Calculations on Na3CoO3 [No. 2] with r²SCAN+U yield a root-mean-square displacement of sodium atoms along a at 298 K of 0.114 Å, a r.m.s. amplitude of vibration of sodium parallel to the b axis at 298 K of 0.122 Å, a u_rms of Na along c at 298 K of 0.114 Å, a root-mean-square displacement of cobalt atoms along a at 298 K of 0.088 Å, a r.m.s. amplitude of vibration of cobalt parallel to the b axis at 298 K of 0.083 Å and a u_rms of Co along c at 298 K of 0.082 Å.